ZnZr3 in P-6m2 was studied in WC, where its unit-cell volume (Z = 1) equals 82.63 Å³ and its volume per atom equals 20.66 Å³.
Sr2PdAu3Ge4 in C222 was studied in r²SCAN, where its unit-cell volume equals 420.5 Å³ and its number of formula units Z equals 2.
Cs3U3Se2S4 in C2/m was studied in GGA-PBE, where its unit-cell volume (Z = 2) equals 740.6 Å³.
ordered WS0.5Se1.5 in P3m1 was studied in GFN1-xTB (tight binding), where its unit-cell volume equals 109.9 Å³, its number of atoms in the cell equals 6 and its volume per atom equals 18.32 Å³.